DFT results

With a dielectric-dependent hybrid+SOC, we obtain for the interface of β-Al0.25In0.25Ga1.5O3 with β-(Al0.75Ga0.25)2O3, pseudomorphic on β-Al0.5Ga1.5O3(001) (remark: this method failed a lab check: barrier for holes) a hole barrier from the first layer into the second of 0.351 eV.